Calculated properties

| formula | space group | theory | highest phonon energy ħω_max [meV] |
|---|---|---|---|
| titanium tantalum nitride (TiTaN) | P3m1 | PBEsol + SOC | 74 |